Calculated properties

Formula & Symmetry & Functional & Result \\
\hline
BaMg2CdGa & I4mm & PET-MAD-S 1.6 (machine-learned potential) & volume of the conventional unit cell 275.8 Å³; number of formula units Z 2 \\
cubic ScTiIrNi & No. 216 & r²SCAN & cell volume 242.4 Å³; number of formula units Z 4 \\
orthorhombic CrSiTeO8 & No. 20 & r²SCAN & cell volume 697.4 Å³; number of atoms in the cell 44; volume per atom 15.85 Å³ \\
orthorhombic Ga4Al3P2As5 & No. 44 & PBEsol & unit cell volume 616.7 Å³; number of formula units Z 2; volume per atom 22.03 Å³ \\